At the r2SCAN meta-GGA level, tetragonal Sr11Ir4O24 (space group I41/a, #88) shows an energy of formation of -2.21 eV per atom. At the r2SCAN meta-GGA level, Pd3In4 (space group C2/m) shows an energy of formation of -0.47 eV per atom. According to r²SCAN+U, rhombohedral ScCr2VO6 (space group R3, #146) has an energy of formation of -2.77 eV per atom. According to r2SCAN meta-GGA, La2Pd4Au2Ge (space group I4/mmm) has an energy of formation of -0.72 eV per atom. According to r2SCAN meta-GGA, orthorhombic YPdGa (space group Pnma, #62) has an energy of formation of -0.94 eV per atom. According to r2SCAN meta-GGA, tetragonal Ti2MnNiPt2Ga2 (space group P-4m2, #115) has an energy of formation of -0.67 eV per atom. At the r²SCAN+rVV10 level, orthorhombic Rb2SnAs2 (space group Ibam, #72) shows an energy of formation of -0.55 eV per atom. According to r2SCAN meta-GGA, tetragonal FeCo2Ir9 (space group P4/mmm, #123) has an energy of formation of 0.00 eV per atom.